First-principles data

Formula; Symmetry; Case; Theory; Remark; Result
amorphous Al–Zr–Hf–O (22.6 at.% Al, 11.5 at.% Zr, 3 at.% Hf and 62.9 at.% O); -; -; r2SCAN+rVV10; a learned potential made the glass; density 4.66 g/cc
trititanium aluminide; Pmmn, No. 59; -; r²SCAN; -; largest sphere-integrated spin magnetic moment 0.38 Bohr magnetons
Ca2Bi2Se5; P-3m1, No. 164; electron transport; r2SCAN with spin–orbit coupling; The undoped crystal's own electrons and holes change the coefficient by 10 μV/K or more up to 10¹⁸ per cm³ at 600 K and up to 10¹⁹ at 900 K, and the second set's often at heavier doping and lower temperature too. Those values hang on the gap, and on giving electrons and holes the same relaxation time. r2SCAN usually makes a gap too narrow. HSE06 gives these bands a gap of 0.72 eV; "Seebeck coefficient at 900 K and a carrier concentration of 1e+18 cm⁻³ -213 uV/K; Seebeck coefficient at 900 K and a carrier concentration of 1e+19 cm⁻³ -320 uV/K; Seebeck coefficient at 900 K and a carrier concentration of 1e+20 cm⁻³ -173 uV/K"
Ba2NiAu6Ge; R-3m, No. 166; -; r²SCAN; -; "electric field gradient Vzz at Ba -0.49 ×10²¹ V/m²; asymmetry parameter η of the Ba EFG tensor 0.00; magnitude of the Ba quadrupole coupling constant 2.80 MHz; maximum barium nuclear quadrupole resonance (NQR) frequency 1.40 MHz; electric field gradient Vzz at Ni 0.91 ×10²¹ V/m²; asymmetry parameter η of the Ni EFG tensor 0.00"
TaTe2Cl6; P-1, No. 2; -; r2SCAN with spin–orbit coupling; -; "energy separation of the spin-split valence bands 0.00 meV; linear-in-k valence-band spin-splitting parameter 0.00 eV Å; conduction-band spin splitting 0.00 meV; conduction band spin splitting parameter αc 0.00 eV Å"
MoSe2 (0001) on a KGa3 (110) substrate; -; -; r2SCAN+rVV10 with HSE06 band edges; -; "valence band discontinuity ΔEv (positive if higher in MoSe2) -0.89 eV; conduction band discontinuity ΔEc (positive if higher in MoSe2) -0.01 eV"
alpha-Y2TiO5; -; Ti-on-Y antisite defect, 4c site (0.14, 0.25, 0.56); r2SCAN with HSE06 band edges; -; "number of unpaired electrons (q = +2) 1; number of unpaired electrons (q = +1) 0.00; number of unpaired electrons (q = 0) 1; number of unpaired electrons (q = -1) 0.00"
ordered MgI1.5Br0.5; C2/m, No. 12; -; r2SCAN+rVV10; -; "electric field gradient Vzz at Br -6.54 ×10²¹ V/m²; asymmetry parameter η of the Br EFG tensor 0.49; magnitude of the Br quadrupole coupling constant 48.8 MHz; maximum bromine nuclear quadrupole resonance (NQR) frequency 25.3 MHz"
ordered BeZnS0.5Te1.5; P-4m2, No. 115; Cu on the Be site, 1-in-8 replacement; PET-OMat-S (machine-learned potential); -; substitutional energy 0.60 eV
(1 1 0) Zr3Ag4 surface; I4/mmm, No. 139; -; r²SCAN; -; vacuum work function 4.16 eV
Zr6PtSb2; P-62m; -; r²SCAN; -; "λ 0.41; relative contribution of the three lowest phonon branches to λ 29 %; superconducting transition temperature 0.31 K; anisotropic superconducting transition temperature 0.36 K; Tc (McMillan) 0.35 K; Allen–Dynes Tc 0.36 K"
Pb2FeO5; Cmcm, No. 63; -; r2SCAN+U; -; calculated band gap 0.00 eV